Computed values

| compound | space group | case | functional | strain energy per atom [meV/atom] | average in-plane stress (tensile positive) [GPa] |
|---|---|---|---|---|---|
| CuLi5O4 | C2/m, No. 12 | biaxial ε∥ = -1%, (100) plane | MACE-MPA-0 (machine-learned potential) | 0.934 | -1.500 |